Computed values

Calculations on Rb on Sr's site in Sr3Po2Br2 (space group R-3m) with r²SCAN+rVV10, against HSE06's band edges yield a peak energy of the acceptor's emission of 1.64 eV and a defect's classical barrier to capture of 1.49 eV.